Computed values

O6WY2 in P4_2/mnm, #136
functional: r2SCAN
volume of the unit cell: 243.5 Å³
number of atoms in the cell: 18

BaCaGeS4 in P2_1/m, #11
functional: PET-OMat-S (machine-learned potential)
cell volume: 369.0 Å³
number of formula units Z: 2

BGaSb2 in R3m, #160
functional: PBE
volume of the conventional unit cell (hexagonal axes, Z = 3): 287.3 Å³

CdMg2Se4Zn in Cm, #8
functional: r2SCAN
unit cell volume (16 atoms): 416.1 Å³

Li4O5Te in P-1, #2
functional: PBEsol
unit cell volume (Z = 2): 183.1 Å³

Cs2Te3 in Cmc2_1, #36
functional: r2SCAN+rVV10
unit-cell volume: 892.0 Å³
number of formula units Z: 4
volume per atom: 44.60 Å³

CdCrTe2 in R3m, #160
functional: PBE
volume of the conventional unit cell (hexagonal axes): 398.9 Å³
number of atoms in the cell: 12
volume per atom: 33.25 Å³

As2CsF12K in P-1, #2
functional: PBEsol
volume of the conventional unit cell: 258.2 Å³
number of atoms in the cell: 16
volume per atom: 16.14 Å³

Bi2CaZr in R-3m, #166
functional: PET-OMAD-S (machine-learned potential)
volume of the unit cell (hexagonal axes): 347.1 Å³
number of formula units Z: 3

GeSc2SeTe3 in Imm2, #44
functional: PBE
cell volume V: 393.7 Å³
number of formula units Z: 2

FrI3Rb2 in P-3m1, #164
functional: r2SCAN
volume of the conventional unit cell (Z = 1): 326.2 Å³

MgCd3S2Se2 in R-3m
functional: PBEsol
unit cell volume (hexagonal axes): 490.4 Å³
number of atoms in the cell: 24